DFT results

Q: What does r2SCAN give for monoclinic Co2Pt2Rh5 (C2/m)?
A: The states at Fermi level with spin-orbit coupling is 1.04 per eV per atom and the cohesive energy with spin-orbit coupling is 5.12 eV/atom.

Task: estimate the r2SCAN result for Y3PtGa3 (C2/m).
Answer: states at Fermi level with spin-orbit coupling 0.47 per eV per atom

Task: estimate the r2SCAN result for orthorhombic Au3Si (Pmmn).
Answer: states at Fermi level with spin-orbit coupling 0.27 per eV per atom

Q: What does r2SCAN+rVV10 give for triclinic IS4U (P-1)?
A: The states at Fermi level with spin-orbit coupling is 0.22 per eV per atom.

Task: estimate the r2SCAN result for rhombohedral Co9Nb2Ta (R-3m).
Answer: states at Fermi level with spin-orbit coupling 0.70 per eV per atom and cohesive energy with spin-orbit coupling 5.20 eV/atom

Q: What does r2SCAN give for triclinic AuGe13PSi17 (P1)?
A: The states at Fermi level with spin-orbit coupling is 0.10 per eV per atom.

Q: What does r2SCAN give for Cr3IrB3 (Cmcm)?
A: The states at Fermi level with spin-orbit coupling is 0.35 per eV per atom and the cohesive energy with spin-orbit coupling is 5.35 eV/atom.

Q: What does r2SCAN give for orthorhombic HfNZr2 (Immm)?
A: The states at Fermi level with spin-orbit coupling is 0.45 per eV per atom and the cohesive energy with spin-orbit coupling is 6.51 eV/atom.

Q: What does r2SCAN give for PdAu5Zn8 (I-4)?
A: The states at Fermi level with spin-orbit coupling is 0.30 per eV per atom.

Task: estimate the r2SCAN result for orthorhombic Ag3Sn (Imm2).
Answer: states at Fermi level with spin-orbit coupling 0.28 per eV per atom

Q: What does r2SCAN give for orthorhombic platinum silicide (Cmcm)?
A: The states at Fermi level with spin-orbit coupling is 0.30 per eV per atom and the cohesive energy with spin-orbit coupling is 5.49 eV/atom.

Task: estimate the r2SCAN result for monoclinic C3Si3Ti4W2 (C2/c).
Answer: states at Fermi level with spin-orbit coupling 0.46 per eV per atom and cohesive energy with spin-orbit coupling 6.51 eV/atom

Q: What does r2SCAN+rVV10 give for Rb3Pa3US8 (R-3m)?
A: The states at Fermi level with spin-orbit coupling is 0.59 per eV per atom.

Task: estimate the r2SCAN result for cubic GaIrPdSc (F-43m).
Answer: states at Fermi level with spin-orbit coupling 0.54 per eV per atom

Q: What does r2SCAN+rVV10 give for monoclinic Te3V (P2_1/m)?
A: The states at Fermi level with spin-orbit coupling is 0.34 per eV per atom.

Task: estimate the r2SCAN result for tetragonal CrTiW6 (P4/mmm).
Answer: states at Fermi level with spin-orbit coupling 0.36 per eV per atom and cohesive energy with spin-orbit coupling 6.69 eV/atom

Q: What does r2SCAN give for tetragonal AgIrPt (P4/nmm)?
A: The states at Fermi level with spin-orbit coupling is 0.58 per eV per atom.

Q: What does r2SCAN give for monoclinic Au2Cu4Pt3 (C2/m)?
A: The states at Fermi level with spin-orbit coupling is 0.38 per eV per atom.

Q: What does r2SCAN+rVV10 give for rhombohedral AuSn2Te (R-3m)?
A: The states at Fermi level with spin-orbit coupling is 0.42 per eV per atom.

Q: What does r2SCAN give for RhPt2B (Cm)?
A: The states at Fermi level with spin-orbit coupling is 0.61 per eV per atom and the cohesive energy with spin-orbit coupling is 5.61 eV/atom.

Q: What does r2SCAN give for tetragonal Au2BaIn2 (I4/mmm)?
A: The states at Fermi level with spin-orbit coupling is 0.62 per eV per atom.

Task: estimate the r2SCAN+rVV10 result for monoclinic Cr2Se6Tl3U (C2/m).
Answer: states at Fermi level with spin-orbit coupling 0.36 per eV per atom

Task: estimate the r2SCAN+rVV10 result for monoclinic BaBi2 (C2/m).
Answer: states at Fermi level with spin-orbit coupling 0.41 per eV per atom

Task: estimate the r2SCAN result for orthorhombic B3Hf2 (Cmcm).
Answer: states at Fermi level with spin-orbit coupling 0.23 per eV per atom and cohesive energy with spin-orbit coupling 7.08 eV/atom